DFT results

We ran BEEF-vdW on the (10-10) surface of SrNiCu2Ga4 (R-3m) (3.6 Å film) (remark: doubtful: it includes the strain energy of another functional's geometry) and found that its surface formation energy is 0.95 J/m^2.